DFT results

r2SCAN with HSE06 band edges run on CaSi in contact with BP (001) (remark: this method failed a lab check: a barrier's change between two contacts on one III–V crystal; this method failed a lab check: a barrier's change between two nitrides or other such compounds on Si or Ge) finished: n-type Schottky barrier = 0.83 eV, p-type Schottky barrier = 1.12 eV